Simulation summary

- BaTiFeH6 in #187: r2SCAN meta-GGA (remark: the magnetic order is undecided) magnetic moment 0.00 μB per formula unit
- L12 Fe3Ni: DFT (PBEsol) magnetic moment 5.82 μB/formula unit
- SrW4O12 in #229: r²SCAN+U magnetic moment per formula unit 0.44 μB
- TbAgTe2 in #113: rev-vdW-DF2 (remark: 4f moments left out) net moment m per formula unit 0.00 Bohr magnetons
- Cs2LiNi3F12 in #12: r2SCAN meta-GGA (remark: another spin order may be lower) magnetic moment 1.01 μB/formula unit
- WO3 in P4/nmm: r²SCAN+rVV10 net moment per formula unit 0.00 μB
- V5Ge3 in #140: DFT (PBEsol) net moment m per formula unit 0.00 Bohr magnetons
- PbB2O3F2 in P31m: r²SCAN+rVV10 total spin moment 0.00 μB per formula unit
- PbTeI6 in #149: rev-vdW-DF2 magnetic moment per formula unit 0.00 μB
- La6Pd2Ag in #162: r2SCAN meta-GGA net moment m per formula unit 2.82 Bohr magnetons
- Rh6CuNiAl4 in #139: TM (remark: another spin order may be lower) net moment 1.73 μB/formula unit
- Sr2CuNi2O5 in #65: PBE+U total spin moment 0.00 μB/formula unit
- Rb3LiGe2Si2 in Pnma: r2SCAN meta-GGA magnetic moment 0.00 μB per formula unit
- BaSrRuTiO6 in #129: DFT (PBEsol) (remark: another spin order may be lower) net moment m per formula unit 0.64 Bohr magnetons
- NbCo3B2 in #191: DFT (PBE) net magnetic moment 0.00 μB/formula unit
- LaOs2Ir4B2 in #139: DFT (PBE) total magnetic moment per formula unit 0.00 μB
- Mo2Co3Ag2 in R3m: DFT (PBEsol) (remark: another spin order may be lower) net moment 3.10 μB/formula unit
- AgNO3 in P212121: HSE06+D3 net magnetic moment 0.00 μB/formula unit
- NiC4N2H8O4 in #12: rVV10 (remark: other calculations of this phase find no net moment) net magnetic moment 2.00 μB/formula unit
- CuZnPb2O6 in R3: r2SCAN meta-GGA (remark: doubtful; another spin order may be lower) magnetic moment 1.16 μB per formula unit
- Mg14Cd4Ni3O21 in #12: r²SCAN+U (remark: the magnetic order is undecided) total magnetic moment 6.00 μB/formula unit
- Cr3AsO7 in #160: PBE+U (remark: another spin order may be lower) total spin moment per formula unit 9.00 μB
- Nb2MoZn6 in #65: r2SCAN meta-GGA net moment per formula unit 0.00 μB
- ErIr2Si2 in I4/mmm: r²SCAN+SOC (remark: other calculations of this phase find no net moment) total spin moment 2.73 μB/formula unit
- CsMnBiCl6 in #149: PBEsol+SOC magnetic moment 5.00 μB/formula unit
- EuHfO3 in Imma: r2SCAN meta-GGA (remark: the magnetic order is undecided) total spin moment 7.0 μB per formula unit
- Fe3Ir in #225: r2SCAN meta-GGA magnetic moment per formula unit 9.57 μB
- SrLaCu2AmO6 in #107: r2SCAN meta-GGA net magnetic moment 0.00 μB/formula unit
- Tl2ZrO3 in #63: r2SCAN meta-GGA magnetic moment 0.00 μB/formula unit
- Ra2HfWO6 in #139: HSE06 hybrid DFT magnetic moment 0.00 μB per formula unit
- Pb2FeTaO6 in #123: r2SCAN meta-GGA (remark: not the ground state) total magnetic moment 4.85 μB/formula unit
- YMoO3 in #62: r²SCAN+U total magnetic moment 0.00 μB per formula unit